Calculated properties

DFT (r2SCAN) gives Ba₃LaSb₂O₉ (No. 164) an average partial charge on barium by Bader partitioning of 1.60 e, an average partial charge on lanthanum by Bader partitioning of 2.10 e, an average partial charge on antimony by Bader partitioning of 2.70 e and an average partial charge on oxygen by Bader partitioning of -1.37 e.
PET-OMat-S (machine-learned potential) predicts that a neutral aluminum vacancy defect (site 2 of 2) in Ga₂AlP₃ (No. 156) (36-atom cell, from the pure elements) has a ΔE_f of 4.79 eV.
DFT (r2SCAN) predicts that Ca₃RuN₃ (No. 63) has an EFG V_zz (Ru) of -6.06 ×10²¹ V/m², a Ru quadrupolar asymmetry parameter η_Q of 0.30, a magnitude of the Ru quadrupole coupling constant of 67.4 MHz and a highest Ru NQR frequency of 19.9 MHz.
rev-vdW-DF2 predicts that TaBO4 (I41/amd) has a crystallographic density D_x of 7.91 g/cm³ and an energy above the lowest-energy combination of other phases of -77 meV per atom. Experimentally, it has a density of 7.86 g/cm³ (behierite).
PBEsol with spin–orbit coupling gives PtZn₃ (No. 139) an electron-phonon coupling parameter λ_ep of 0.35, a relative contribution of the three lowest phonon branches to λ of 64 %, a superconducting critical temperature T_c of 0.00 K, a superconducting critical temperature T_c (anisotropic calculation) of 0.12 K, a γ (with electron-phonon mass enhancement) of 2.9 mJ/(K² mol of formula units) and a total density of states at E_F (spin up + spin down) of 0.23 per eV per atom.
DFT-PBEsol gives Cr₃N (No. 182) (-3% biaxial strain in the (0001) plane) a wavenumber of the lowest-lying optical phonon at the Brillouin zone centre (negative if imaginary) of 150.7 cm-1.
DFT (r2SCAN) gives ScZrMo₂C₃ (No. 8) a volume per atom of 13.1 A^3/atom.
DFT (r2SCAN) gives Y2Ir2Ge (C2/c) a modulus of rigidity of 42 GPa and a modulus of elasticity in tension of 113 GPa.
r2SCAN+D3(BJ) gives Hf2SnS4Te2 (P3m1) (-0.8% biaxial strain in the (0001) plane) a lattice parameter along the a axis of 3.718 Å, a c-axis lattice parameter of 18.83 Å, a crystallographic density D_x of 6.330 g/cm³, an average nearest-neighbor distance ⟨d_NN⟩ of 2.627 Å, a smallest first-neighbour distance of sulfur of 2.518 Å and a longest S–neighbour distance in the first coordination sphere of 2.592 Å.
DFT (r2SCAN) predicts that dhcp iron monohydride (No. 194) has an average interband dielectric loss factor ε″ over the 800–2500 nm band of 24.
DFT (r2SCAN) gives CoIr3 (I4/mmm) a formation energy of 0.00 eV/atom.
DFT (r2SCAN) gives CuFeO (No. 129) a ħω_p of 0.82 eV, a square root of the mean-square Fermi velocity of 1.75 ×10⁵ m/s, a figure of merit ρ_0λ of 160 ×10⁻¹⁶ Ω m², an ω_p,min of 0.68 eV, a ħω_p (max) of 1.03 eV and a resistivity–mean free path product along the best axis of 150 ×10⁻¹⁶ Ω m².
DFT (r2SCAN) predicts that Y₃MgIn (No. 63) has a PDOS(E_F) of yttrium 4d orbitals per eV per atom of Y of 0.81, a PDOS(E_F) of indium 5s orbitals per eV per atom of In of 0.008 and a PDOS(E_F) of indium 5p orbitals per eV per atom of In of 0.11.
DFT (r2SCAN) gives c-boron phosphide (remark: signs depend on the cell's orientation) an ionic contribution to the clamped EO tensor element r41 of -0.17 pm/V.
r2SCAN+rVV10 shifted to the HSE06 gap predicts that cesium triiodide (CsI₃) (No. 62) has a direct absorption onset at α = 1 μm⁻¹ of 2.76 eV, a calculated energy difference ΔE (absorption onset minus band gap) of 0.10 eV, a direct absorption onset at α = 10 μm⁻¹ of 2.81 eV, a direct optical absorption coefficient α at λ = 589 nm of 0.00 per μm and a theoretical maximum power conversion efficiency of a 0.5 μm thick solar cell from direct absorption of 7.4 %.
r2SCAN+rVV10 with HSE06 band edges predicts that oxygen-site nitrogen in LiTlHPO₃ (No. 5) (site 4c at 0.15 0.56 0.59) (remark: further charges may be stable) has an unpaired electron count at charge +1 of 0.00, an unpaired electron count at charge 0 of 1 and an unpaired electron count at charge -1 of 0.00.